Calculated properties

monoclinic Li$_4$SeO$_5$ (space group C2/c), thulium incorporated on the lithium sublattice (TmLi), site 8f at 0.11 0.17 0.44, in the growth that favours it most by r²SCAN with HSE06 band edges (remark: further charges may be stable) → formation energy ΔE$_f$ with the Fermi level at the center of the bandgap 3.60 eV